Computed values

formula & symmetry & method & result \\
\hline
YPt2 & Fd-3m & PBE & unit-cell volume (24 atoms) 455.2 Å³ \\
Nb3Se5Cl7 & P21/m & rVV10 & cell volume V (30 atoms) 756.3 Å³; volume per atom 25.21 Å³ \\
orthorhombic AlAsTi & Fdd2, #43 & PET-MAD-S 1.6 (machine-learned potential) & unit cell volume 380.2 Å³; number of atoms in the cell 24 \\
hexagonal CsS$_{2}$Sc & P6$_{3}$/mmc, #194 & HSE06 & volume of the unit cell 206.3 Å³; number of formula units Z 2 \\
hexagonal Cr$_{3}$SiU$_{2}$ & P6$_{3}$/mmc, #194 & MACE-MPA-0 (machine-learned potential) & unit-cell volume (Z = 2) 179.8 Å³ \\
trigonal Cu$_{5}$Hg & P3m1, #156 & PBE & volume of the unit cell 169.0 Å³; number of formula units Z 2 \\
rhombohedral AgNbS$_{3}$ & R3c, #161 & MACE-MPA-0+D3(BJ) (machine-learned potential) & volume of the unit cell (hexagonal axes) 592.3 Å³; number of formula units Z 6 \\
Ti4NiAg2 & I4/mmm & r2SCAN & unit cell volume (Z = 2) 224.6 Å³ \\
HfNiSi & P4/nmm & PBEsol & cell volume 86.77 Å³; number of formula units Z 2 \\
orthorhombic BaK$_{3}$SbTe & Pmmn, #59 & r2SCAN+rVV10 & unit cell volume (12 atoms) 451.0 Å³ \\
tetragonal Cs$_{2}$HgO$_{4}$Sn & I$\bar{4}$, #82 & r2SCAN+rVV10 & cell volume V 333.0 Å³; number of atoms in the cell 16; volume per atom 20.81 Å³ \\
ScRuIn & P-62m & r2SCAN & unit cell volume 167.8 Å³; number of formula units Z 3 \\